compound & space group & case & theory & result \\
\hline
ScAlCO & R$\bar{3}$m & - & DFT-PBEsol & min. optical phonon freq. at Γ (imag. as negative) 129.9 cm-1 \\
intermetallic TiNb & Fd$\bar{3}$m & - & MACE-MPA-0 (machine-learned potential) & min. optical phonon freq. at Γ (imag. as negative) 113.3 cm-1 \\
BaPtSeO$_{6}$ & P312 & on the lattice of BaPtTeO6 & DFT-PBEsol & min. optical phonon freq. at Γ (imag. as negative) 78.39 cm-1; average ε$_{∞}$ 5.030; static refractive index n(0) averaged over directions 2.243; optical birefringence (extraordinary minus ordinary) -0.566 \\
Ta2Nb2GeSi & P4mm & - & DFT-HSE06 & min. optical phonon freq. at Γ (imag. as negative) 74.23 cm-1 \\
WMoS$_{3}$Se & - & 2D sheet, +2% uniaxial strain in its plane, at right angles to a shortest lattice vector & PET-OMat-S (machine-learned potential) & min. optical phonon freq. at Γ (imag. as negative) 119.9 cm-1 \\
CdZn$_{3}$Se$_{2}$Te$_{2}$ & Pm & -3.6% biaxial strain in the (010) plane, other dimensions held & PET-MAD-S 1.6 (machine-learned potential) & min. optical phonon freq. at Γ (imag. as negative) 35.96 cm-1 \\
Cd4SSe2Te & Amm2 & - & DFT-PBEsol & min. optical phonon freq. at Γ (imag. as negative) 25.94 cm-1; average lattice thermal conductivity at room temperature 3.994 W/(m K); directionally averaged lattice thermal conductivity at room temperature without isotope scattering 4.045 W/(m K) \\
Ca$_{4}$N$_{2}$HI & R$\bar{3}$m & - & optB88-vdW & min. optical phonon freq. at Γ (imag. as negative) 63.93 cm-1 \\
Zn2SnSiAs4 & I-42m & at 1.5 GPa & DFT-r2SCAN & min. optical phonon freq. at Γ (imag. as negative) 69.57 cm-1 \\